Ti2AlCu [P4mm] by PET-OMat-S (machine-learned potential) -> stiffness matrix element C44 93.51 GPa, Hill-averaged Poisson ratio 0.294, longitudinal wave velocity of the polycrystalline aggregate 6.117 km s⁻¹, transverse sound velocity v_t of the polycrystalline aggregate 3.304 km s⁻¹, Debye temperature derived from elastic moduli 441.8 K
Rb2O6IBr [R3m] by PET-OMAD-S (machine-learned potential) -> stiffness matrix element C44 13.78 GPa, Γ-point frequency of the computational cell's topmost phonon branch 755.0 1/cm, ΔE_mix vs. R3m RbO3Br and R3m RbO3I 15.99 meV per atom, Hill-averaged Poisson ratio 0.221, longitudinal wave velocity of the polycrystalline aggregate 2.998 km s⁻¹, transverse sound velocity v_t of the polycrystalline aggregate 1.795 km s⁻¹
AuPd2Sn [P-6m2] by MACE-MPA-0 (machine-learned potential) -> stiffness matrix element C44 49.35 GPa, Hill-averaged Poisson ratio 0.407
TiCoCu2 [P4mm] by MACE-MPA-0 (machine-learned potential) -> stiffness matrix element C44 67.71 GPa, Hill-averaged Poisson ratio 0.386